Computed values

r²SCAN+rVV10 run on orthorhombic iridium(IV) fluoride (IrF4) (No. 64) finished: m_h* (∥ layers) = 9.9 m0, effective hole mass for density of states calculations = 11 m0, 300 K effective density of valence-band states N_V = 9.4e+20 per cm³, spacing between the uppermost valence band and the next one of like spin = 0.00 eV, ΔE to VB top of opposite spin = 0.26 eV
rev-vdW-DF2 run on orthorhombic B2 Ti1 W1 (No. 26), (010) surface, slab thickness = 9.0 Å finished: average DOS within approximately ±0.2 eV of the Fermi level = 0.515 states/eV per atom
r²SCAN run on trigonal Ga2 Sc3 Zn1 (No. 164) finished: Sc 3d orbital occupancy per atom = 2.0, scandium 3d band centre (filled states only, Fermi level at zero) = -1.80 eV, Zn 3d orbital occupancy per atom = 9.9, zinc 3d band centre (filled states only, Fermi level at zero) = -7.45 eV, Ga 4s orbital occupancy per atom = 1.3, gallium 4s band centre (filled states only, Fermi level at zero) = -6.69 eV
r²SCAN+rVV10 run on monoclinic Cl6 Dy1 Na3 (No. 14) finished: per-axis rms displacement of Na atoms from equilibrium at 298 K = 0.190 angstrom, per-axis rms displacement of Dy atoms from equilibrium at 298 K = 0.125 angstrom, per-axis rms displacement of Cl atoms from equilibrium at 298 K = 0.169 angstrom
r²SCAN run on Mg2HfIn3 (Cmmm), (110) surface finished: surface energy per unit area = 0.93 J m⁻²
r²SCAN+U+rVV10 run on CdMnH2Cl8 (C2/m) finished: electron effective mass along the c axis = 2.3 m0, effective electron mass in the b direction = 3.4 m0, m_e* (⊥ bc) = 36 m0
r²SCAN run on Y4GeS3 (R-3m) finished: mean atomic volume = 22.4 Å³/atom
r²SCAN+rVV10 run on InCr2BS6 (P21/m) finished: formation enthalpy = -0.77 eV per atom
r²SCAN run on CeAl2 (Fd-3m) finished: real part of the relative permittivity at 633 nm = 1.1, imaginary part of the dielectric function at 633 nm = 21
r²SCAN run on orthorhombic Al1 V1 W1 (No. 63) finished: EFG V_zz (Al) = -2.35 ×10²¹ V/m², η of the EFG at Al = 0.30, Al NQCC (absolute value) = 8.32 MHz, highest nuclear quadrupole resonance frequency of aluminum = 2.45 MHz
SevenNet-l3i5 (machine-learned potential) run on orthorhombic ordered NaGaSe0.5Te1.5 (No. 42), (010) in-plane biaxial strain of -2.4% finished: energy difference ΔE with respect to the unstrained lattice = 5.487 meV atom⁻¹, mean in-plane stress (negative in compression) = -1.349 GPa
AMSET (on r²SCAN's bands) run on monoclinic ordered Mg0.5Cd0.5GeP2 (No. 7) finished: electron mobility μ_n in the solar cell = 192.9 cm²/Vs, μ_p in the cell = 219.3 cm²/Vs
r²SCAN+rVV10 run on triclinic iodine trioxide (IO3) (No. 2) finished: energy per unit area required to peel a layer from the bulk = 24.2 meV/Å^2, E_exf = 68 meV atom⁻¹, monolayer IP = 8.39 eV
r²SCAN run on orthorhombic lead diselenide (PbSe2) (No. 62) finished: D_calc = 6.402 g/cm³, ⟨d_NN⟩ = 2.614 angstrom, lattice parameter a = 12.94 angstrom, cell length b = 5.362 angstrom, unit-cell parameter c = 5.460 angstrom, average distance from the Se site to its first coordination shell = 2.900 angstrom
r²SCAN run on tetragonal Ag1 Ca1 Y2 (No. 99) finished: reflectivity at 450 nm = 51 %, reflectivity at 550 nm = 54 %, reflectivity at 633 nm = 54 %, reflectivity at 650 nm = 55 %
r²SCAN run on Tm3Ru (Pnma) finished: bulk modulus = 70 GPa